Calculated properties

r2SCAN+rVV10 gives SnTcBr6 (space group C2/m, no. 12) an energy above the convex hull of 34 meV/atom, an atomization energy per atom of 3.01 eV per atom, a calculated density of 4.76 g/cm3 and a formation energy with SOC of -0.626 eV per atom. r2SCAN+rVV10 gives K3Pm2TmSe6 (space group C2/m, no. 12) (remark: 4f levels left out) an energy above the convex hull of 4 meV/atom and a calculated density of 4.97 g/cm3. r2SCAN gives KZnUN3 (space group P21/m, no. 11) an energy above the convex hull of 48 meV/atom, an atomization energy per atom of 4.52 eV per atom, a calculated density of 6.21 g/cm3 and a formation energy with SOC of -0.857 eV per atom. r2SCAN+rVV10 gives Ba4PtO (space group C2/c, no. 15) an energy above the convex hull of 115 meV/atom, an atomization energy per atom of 4.16 eV per atom, a calculated density of 5.15 g/cm3 and a formation energy with SOC of -1.161 eV per atom. r2SCAN+U predicts that CsGaUBr6 (space group P-31c, no. 163) has an energy above the convex hull of 112 meV/atom and a calculated density of 3.81 g/cm3. r2SCAN predicts that Ba2La2Co4O11 (space group Pmmm, no. 47) has an energy above the convex hull of 25 meV/atom, an atomization energy per atom of 5.57 eV per atom and a calculated density of 6.65 g/cm3. r2SCAN gives LiSrCuF6 (space group P312, no. 149) an energy above the convex hull of 0.0 meV/atom, an atomization energy per atom of 4.29 eV per atom and a calculated density of 3.83 g/cm3. r2SCAN+U+rVV10 predicts that Mg3MnCl8 (space group R-3m, no. 166) has an energy above the convex hull of 1 meV/atom and a calculated density of 2.55 g/cm3. r2SCAN+rVV10 gives C13H13BrO3S (space group P-1, no. 2) an energy above the convex hull of 183 meV/atom, an atomization energy per atom of 4.86 eV per atom and a calculated density of 1.71 g/cm3. r2SCAN gives AgInS2 (space group R-3m) an energy above the convex hull of 44 meV/atom, an atomization energy per atom of 3.33 eV per atom and a calculated density of 5.97 g/cm3. Experimentally, AgInS2 (chalcopyrite, I-42d) has a density of 5 g/cm³ (low-temperature form). r2SCAN+rVV10 predicts that Rb2VSe3 (space group C2/m, no. 12) has an energy above the convex hull of 12 meV/atom, an atomization energy per atom of 3.69 eV per atom and a calculated density of 3.85 g/cm3. r2SCAN+rVV10 predicts that Na3VO2(HIO6)·5H2O (space group P-1, no. 2) has an energy above the convex hull of 0.0 meV/atom, an atomization energy per atom of 3.84 eV per atom, a calculated density of 2.79 g/cm3 and a formation energy with SOC of -1.339 eV per atom. r2SCAN gives NaAlSe2 (space group C2/c, no. 15) an energy above the convex hull of 0.0 meV/atom, an atomization energy per atom of 3.66 eV per atom and a calculated density of 3.45 g/cm3. r2SCAN predicts that LiSr3BiO6 (space group C2/c) has an energy above the convex hull of 0.0 meV/atom, an atomization energy per atom of 4.74 eV per atom, a calculated density of 5.85 g/cm3 and a formation energy with SOC of -2.312 eV per atom. r2SCAN+rVV10 predicts that TlV3O6(SeO3)2 (space group P63, no. 173) has an energy above the convex hull of 0.0 meV/atom, an atomization energy per atom of 5.01 eV per atom, a calculated density of 4.82 g/cm3 and a formation energy with SOC of -1.844 eV per atom. r2SCAN+rVV10 gives LiPaCl6 (space group C2/m, no. 12) an energy above the convex hull of 0.0 meV/atom, an atomization energy per atom of 4.21 eV per atom, a calculated density of 3.56 g/cm3 and a formation energy with SOC of -2.173 eV per atom. r2SCAN+rVV10 gives KSm2Sb3Se8 (space group Pnma, no. 62) (remark: 4f levels left out) an energy above the convex hull of 0.0 meV/atom, a calculated density of 5.85 g/cm3 and a formation energy with SOC of -1.141 eV per atom. r2SCAN gives Eu2FeH6 (space group Fm-3m, no. 225) an energy above the convex hull of 0.0 meV/atom, an atomization energy per atom of 3.14 eV per atom and a calculated density of 6.34 g/cm3. r2SCAN+rVV10 predicts that RbAgZrTe2S (space group P21/m, no. 11) has an energy above the convex hull of 0.0 meV/atom, an atomization energy per atom of 4.16 eV per atom, a calculated density of 5.49 g/cm3 and a formation energy with SOC of -1.147 eV per atom. r2SCAN+U predicts that InPuF6 (space group Fm-3m) has an energy above the convex hull of 98 meV/atom and a calculated density of 4.71 g/cm3. r2SCAN+rVV10 gives C12H8N4O9 (space group P-1, no. 2) an energy above the convex hull of 484 meV/atom, an atomization energy per atom of 4.98 eV per atom and a calculated density of 1.81 g/cm3. r2SCAN+rVV10 predicts that Y2Se3 (space group C2/m, no. 12) has an energy above the convex hull of 0.0 meV/atom, an atomization energy per atom of 5.55 eV per atom and a calculated density of 4.84 g/cm3. Experimentally, Y2Se3 (Fddd) has a density of 5.13 g/cm³. r2SCAN+U+rVV10 gives MoBr3 (space group P63/mcm, no. 193) an energy above the convex hull of 31 meV/atom and a calculated density of 4.66 g/cm3. As measured, it has a density of 4.89 g/cm³ (hexagonal, 298 K). r2SCAN+rVV10 gives Li3TlTh2Te6 (space group C2/m, no. 12) an energy above the convex hull of 60 meV/atom, an atomization energy per atom of 4.06 eV per atom, a calculated density of 6.43 g/cm3 and a formation energy with SOC of -1.134 eV per atom.